Calculated properties

When C14H12CdO8S (P2/c) is calculated with r²SCAN+rVV10, the E(VB) − E(VB−1) is 0.00 eV. When Zr3Sn (P63/mmc) is calculated with DFT (r2SCAN), the crystallographic density Dx is 7.295 g/cm³, the average nearest-neighbour interatomic distance is 3.138 angstrom, the length of lattice vector a is 6.314 angstrom, the lattice parameter c is 5.174 angstrom and the average distance between Zr and its 12 nearest neighbours is 3.162 angstrom. When CuMnInSe3 (Cm, #8) (at 300 kelvin) is calculated with r²SCAN+rVV10, the lattice thermal conductivity κL is 4.7 W/m·K, the lattice contribution to thermal conductivity in the isotopically pure limit is 4.7 W/m·K, the κph with boundary scattering for 100 nm grains is 2.4 W/m·K, the lattice contribution to the thermal diffusivity is 2.9 mm²/s, the isochoric volumetric heat capacity is 1.62 MJ/(m³ K) and the heat-capacity-weighted mean anharmonic linewidth relative to frequency (%) is 2.7. When P63/mmc Ti2GaC(0001) on a P42/mnm GeO2(101) substrate is calculated with r²SCAN+rVV10 (remark: this method failed a lab check: work of separation), the work of separation is 6.07 J/m^2.